Calculated properties

the NiSb2(101)/ScPdSb(100) interface was studied in r²SCAN+rVV10 with HSE06 band edges (remark: this method failed a lab check: a barrier's change between two metals on one substrate), where its electron barrier equals 0.45 eV and its hole barrier equals -0.05 eV.
Within DFT-PBEsol, tetragonal CoNi3 intermetallic (I4/mmm) is found to have a density of states within about 0.2 eV of the Fermi level of 1.277 states/eV per atom, a mean Fermi velocity of 2.585 10⁵ m/s, a spin polarisation near the Fermi level of -74.27 %, a shear modulus (Hill average) of 118.0 GPa, a Young's modulus (Hill average) of 302.9 GPa and an elastic constant C11 of 327.6 GPa.
Electron carriers in rhombohedral CaGa2SnO6 (calcium gallium tin oxide) (R-3) was studied in r²SCAN+SOC, where its Seebeck coefficient at 300 K (doping 1e+18 per cm³) equals -365 μV/K, its Seebeck coefficient at 300 K (doping 1e+19 per cm³) equals -178 μV/K and its Seebeck coefficient at 300 K (doping 1e+20 per cm³) equals -52 μV/K.
orthorhombic LiPaSnS4 (lithium protactinium tin sulfide) (Imma) was studied in r²SCAN+rVV10, where its mean Bader basin volume (Li) equals 4.4 Å³, its mean Bader basin volume (Pa) equals 19.0 Å³, its mean Bader basin volume (Sn) equals 21.4 Å³ and its mean Bader basin volume (S) equals 33.7 Å³.
Within DFT-r2SCAN, YRhSi (P21/c) is found to have a mean Bader basin volume (Y) of 15.0 Å³, a mean Bader basin volume (Rh) of 23.0 Å³ and a mean Bader basin volume (Si) of 17.6 Å³.
rhombohedral AgCu2Al4 intermetallic (R-3m) (at 6 GPa) was studied in DFT-r2SCAN, where its volume equals 14.1 Å³/atom.
Within rVV10, trigonal InSiTe3 (P-31m) (-1.6% uniaxial strain along [1-100]) is found to have an energy relative to the unstrained cell of 1.564 meV/atom and a uniaxial stress, positive in tension of -0.992 GPa.
Ca2ScTaO6 (Fm-3m) (on the lattice of Ca2ScBiO6) was studied in G0W0+BSE, where its binding energy of the lowest direct exciton equals 0.617 eV and its refractive index at 589 nm with excitons equals 2.096.
tetragonal ordered InP0.5Sb0.5 (P-4m2) (at 6 GPa) was studied in vdW-DF3-opt2, where its density of states within about 0.2 eV of the Fermi level equals 0.380 states/eV per atom and its mean Fermi velocity equals 10.03 10⁵ m/s.
tetragonal SrPd2SiP (I4mm) was studied in DFT-r2SCAN, where its permittivity at 633 nm (ε1) equals -2.8 and its permittivity at 633 nm (ε2) equals 12.
orthorhombic Na2LiTlI4 (sodium lithium thallium iodide) (Cmmm) (+1% biaxial strain in the (010) plane, other dimensions held) was studied in DFT-r2SCAN, where its lowest optical phonon at the zone centre (negative if imaginary) equals 33.25 cm⁻¹, its mean electronic relative permittivity equals 3.834 and its long-wavelength refractive index (mean over directions) equals 1.958.
Within DFT-r2SCAN, rhombohedral Ba6Sr3Pd intermetallic (R-3m) is found to have an energy of formation of -0.17 eV/atom.
Within DFT-r2SCAN, CaY2Ni4Al2 (C2/m) is found to have a plasma frequency of 3.41 eV, a rms Fermi velocity of 3.69 ×10⁵ m/s, a resistivity times mean free path of 17.1 ×10⁻¹⁶ Ω m², a lowest plasma frequency of 2.38 eV, a highest plasma frequency of 4.57 eV and a resistivity times mean free path along best axis of 10.6 ×10⁻¹⁶ Ω m².
Within r²SCAN+SOC, orthorhombic Ca3PbSe4 (calcium lead selenide) (Pmmm) is found to have a theoretical smallest direct gap of 1.662 eV.
Within DFT-HSE06, monoclinic Sm4N2S3 (C2/m) (remark: 4f levels left out) is found to have a theoretical band gap of 2.12 eV.
Within PET-OMat-S (machine-learned potential), monoclinic Na2CuBi3ZrS8 (C2/m) is found to have a bulk modulus of 36 GPa.